Simulation summary

## monoclinic Ag₂MgGeTeS₃ [Cc, no. 9]
GGA-PBEsol results
conventional cell volume: 749.5 Å³
number of atoms in the cell: 32

## orthorhombic NaDyTi₂O₆ [Pmn2₁, no. 31]
r2SCAN meta-GGA results
unit cell volume (Z = 2): 219.0 Å³
volume per atom: 10.95 Å³

## tetragonal MnFe₈ [I4/mmm, no. 139]
r2SCAN meta-GGA results
volume of the conventional unit cell (18 atoms): 213.8 Å³
volume per atom: 11.88 Å³

## fcc iron
GGA-PBE results
remark: not the ground state
volume of the unit cell: 42.74 Å³
number of atoms in the cell: 4

## trigonal TmCoI [P3̄m1, no. 164]
r2SCAN+rVV10 results
cell volume V: 153.7 Å³
number of formula units Z: 2
volume per atom: 25.62 Å³

## monoclinic Bi₂VO₄ [P2/m, no. 10]
r2SCAN+U+rVV10 results
unit cell volume (28 atoms): 423.4 Å³

## monoclinic BiSb₂S₅ [C2/m, no. 12]
r2SCAN+rVV10 results
cell volume (Z = 4): 815.0 Å³

## orthorhombic HfCoCuAl [Pmm2, no. 25]
WC results
cell volume: 57.09 Å³
number of atoms in the cell: 4

## orthorhombic lanthanum tantalum oxynitride [Imma, no. 74]
HSE06 hybrid DFT results
unit cell volume: 261.4 Å³
number of formula units Z: 4

## scheelite-type zirconium orthosilicate
rigid-ion Morse (force field) results
unit cell volume: 238.5 Å³
number of atoms in the cell: 24

## rhombohedral calcium metaplumbate [R3c, no. 161]
HSE06 hybrid DFT results
cell volume (hexagonal axes, Z = 6): 420.3 Å³
volume per atom: 14.01 Å³

## TaPdS2 [P-6m2]
LDA+SOC results
unit cell volume: 67.34 Å³
number of formula units Z: 1

## tetragonal copper magnesium tin sulfide [I4̄2m, no. 121]
r2SCAN+rVV10 results
unit cell volume (16 atoms): 325.3 Å³

## orthorhombic Hf₄RhGa₃ [Pmm2, no. 25]
r2SCAN meta-GGA results
cell volume (8 atoms): 147.2 Å³
volume per atom: 18.40 Å³

## monoclinic Pb₂CdO₂I₂ [C2/m, no. 12]
vdW-DF-cx results
unit cell volume: 348.9 Å³
number of atoms in the cell: 14
volume per atom: 24.92 Å³

## orthorhombic Ti₂Sn₃ [Cmce, no. 64]
r2SCAN+rVV10 results
unit cell volume (Z = 8): 828.0 Å³